DFT results

With DFT (r2SCAN), we obtain for RbSn(SO4)2 (P-3) a hull distance of 67 meV atom⁻¹, a cohesive energy of the solid of 4.31 eV per atom, a theoretical density of 3.55 g/cc and a spin-orbit-corrected formation energy per atom of -1.583 eV per atom.
Calculations on Ca2(OH)2IBr (Cm) with DFT (r2SCAN) yield a hull distance of 6 meV atom⁻¹, a cohesive energy of the solid of 4.23 eV per atom, a theoretical density of 3.32 g/cc and a spin-orbit-corrected formation energy per atom of -2.088 eV per atom.
With r2SCAN+U, we obtain for Li2MnO2F (P-1) a hull distance of 20 meV atom⁻¹ and a theoretical density of 3.74 g/cc.
With r2SCAN+U, we obtain for Ti2Si2O7 (C2/m) a hull distance of 3 meV atom⁻¹ and a theoretical density of 3.60 g/cc.